Computed values

- Pb2STe (space group R-3m): MACE-MPA-0 (machine-learned potential) cell volume (hexagonal axes) 375.3 Å³, number of formula units Z 3
- Ti4SiAl3 (space group Cmmm): PET-OMAD-S (machine-learned potential) cell volume (16 atoms) 244.1 Å³
- ordered SrHf0.5Ti0.5O3 (space group P4/mmm): DFT-PBEsol cell volume (10 atoms) 127.8 Å³
- lead zinc niobate (Pb3ZnNb2O9) (space group Cm): DFT (r2SCAN) cell volume (Z = 2) 409.5 Å³
- AgSn4 (space group I4/mmm): DFT (r2SCAN) cell volume 252.4 Å³, number of atoms in the cell 10, volume per atom 25.24 Å³
- sodium oxide (Na2O) (space group P63/mmc): DFT (r2SCAN) cell volume 76.01 Å³, number of atoms in the cell 6
- Lu2SiS (space group R-3m): DFT-PBEsol cell volume (hexagonal axes) 246.2 Å³, number of atoms in the cell 12
- NaLi7 (space group Im-3m): mBEEF cell volume 333.3 Å³, number of formula units Z 2
- NiFe(PO4)2 (space group R3): r2SCAN+U cell volume (hexagonal axes, Z = 9) 1277 Å³
- Ge7SiO16 (space group P2): DFT (r2SCAN) cell volume 350.9 Å³, number of formula units Z 1
- RuIr3 (space group R-3m): PET-OMat-S (machine-learned potential) cell volume (hexagonal axes) 171.9 Å³, number of atoms in the cell 12
- Zn4Ga6Al5In (space group C2/m): MACE-MPA-0 (machine-learned potential) cell volume (32 atoms) 563.0 Å³, volume per atom 17.59 Å³
- antiperovskite Sc3InC (space group Pm-3m): DFT (LDA) cell volume (5 atoms) 88.47 Å³, volume per atom 17.69 Å³
- half-Heusler zirconium nickel tin (space group F-43m): DFT (r2SCAN) cell volume 228.6 Å³, number of formula units Z 4, volume per atom 19.05 Å³
- CSi3Ge4 (space group R3m): DFT (r2SCAN) cell volume (hexagonal axes) 457.6 Å³, number of atoms in the cell 24
- KCu2TaSe4 (space group Ama2): r2SCAN+rVV10 cell volume (Z = 4) 810.9 Å³
- Lu3GeN (space group Pm-3m): DFT-PBE cell volume (5 atoms) 96.70 Å³
- ZnCuSn2O6 (space group R3): DFT (r2SCAN) cell volume (hexagonal axes) 341.7 Å³, number of formula units Z 3, volume per atom 11.39 Å³
- ScVTe10 (space group Amm2): PBE+D3(BJ) cell volume 742.3 Å³, number of formula units Z 2
- lead(II) chloride (PbCl2) (space group Fm-3m): RPBE cell volume 372.5 Å³, number of formula units Z 4
- Mg2ZrGeN4 (space group Pmn21): PET-OMat-S (machine-learned potential) cell volume (16 atoms) 210.8 Å³, volume per atom 13.17 Å³
- Nd3Ni6Ga2 (space group Im-3m): DFT-PBE cell volume 739.6 Å³, number of formula units Z 4, volume per atom 16.81 Å³
- Ta3W2Ti (space group P3m1): EAM (force field) cell volume 103.0 Å³, number of atoms in the cell 6
- MoVSe4 (space group Cmmm): SevenNet-l3i5 (machine-learned potential) (remark: doubtful: it relaxed to a cell whose proportions differ from the given one's by over 8%) cell volume (Z = 2) 259.7 Å³
- barium bromoiodide (BaIBr) (space group Pnma): DFT-PBEsol cell volume 428.6 Å³, number of atoms in the cell 12
- ZrP4O12 (space group Pbcn): DFT (r2SCAN) cell volume (Z = 4) 877.9 Å³, volume per atom 12.91 Å³
- AuIn8Sb (space group C222): DFT-PBEsol cell volume (Z = 2) 521.8 Å³
- Bi2ScInO (space group P4/mmm): optB88-vdW cell volume (Z = 1) 120.1 Å³, volume per atom 24.02 Å³
- Mn5As4 (space group Cmc21): DFT (r2SCAN) cell volume (Z = 4) 622.1 Å³
- NbNi3 (space group R-3m): PET-OMat-S (machine-learned potential) cell volume (hexagonal axes, Z = 9) 447.1 Å³
- RhAl8 (space group I4/mmm): DFT (r2SCAN) cell volume 274.9 Å³, number of formula units Z 2
- LuSeF (space group P4/nmm): SCAN+rVV10 cell volume (6 atoms) 98.70 Å³